Q: What does PBE give for trigonal Al2NP (space group #156)?
A: The unit cell volume is 60.99 Å³ and the number of formula units Z is 1.

Task: estimate the PBEsol+D3(BJ)-ATM result for InGaS2 (space group P-6m2).
Answer: unit cell volume 180.9 Å³ and number of formula units Z 2

Task: estimate the PBEsol result for tetragonal CsAuCl3 perovskite (space group I4/mmm).
Answer: unit cell volume 581.6 Å³ and number of atoms in the cell 20

Task: estimate the PBEsol result for SrMgAgN (space group F-43m).
Answer: unit cell volume (16 atoms) 296.9 Å³

Q: What does PET-OMat-S (machine-learned potential) give for RhZnSb (space group F-43m)?
A: The unit cell volume (Z = 4) is 232.2 Å³.

Task: estimate the PET-MAD-S 1.6+D3(BJ) (machine-learned potential) result for WMoSe2Te2 (space group P3m1).
Answer: unit cell volume 136.8 Å³, number of formula units Z 1 and volume per atom 22.80 Å³

Task: estimate the PBEsol result for tetragonal Ba5MgSr4 (space group #123).
Answer: unit cell volume 526.7 Å³, number of atoms in the cell 10 and volume per atom 52.67 Å³

Q: What does r2SCAN+rVV10 give for tetragonal AgBa2NPt (space group #123)?
A: The unit cell volume (Z = 1) is 126.6 Å³.

Q: What does PBE give for rhombohedral Au3Bi2Cs3 (space group #166)?
A: The unit cell volume (hexagonal axes) is 972.5 Å³ and the number of atoms in the cell is 24.

Task: estimate the rVV10 result for cubic NPtV3 (space group #221).
Answer: unit cell volume 62.28 Å³ and number of atoms in the cell 5

Task: estimate the r2SCAN result for tetragonal Li2O7Ta2Yb (space group #139).
Answer: unit cell volume (Z = 2) 280.3 Å³

Q: What does r2SCAN give for monoclinic Al3As8B5 (space group #6)?
A: The unit cell volume (Z = 1) is 272.8 Å³.

Q: What does r2SCAN+D3(BJ) give for MgMn2O8 (space group P-3m1)?
A: The unit cell volume is 149.1 Å³ and the number of formula units Z is 1.

Task: estimate the MACE-MPA-0 (machine-learned potential) result for orthorhombic Ge3O8Sn (space group #47).
Answer: unit cell volume 125.8 Å³ and number of formula units Z 1

Task: estimate the PET-OMat-S (machine-learned potential) result for hexagonal Al6Ga2Ir (space group #189).
Answer: unit cell volume (Z = 1) 151.5 Å³

Task: estimate the r2SCAN result for orthorhombic WO2Cl2 (tungstyl chloride) (space group #42).
Answer: unit cell volume (Z = 4) 433.0 Å³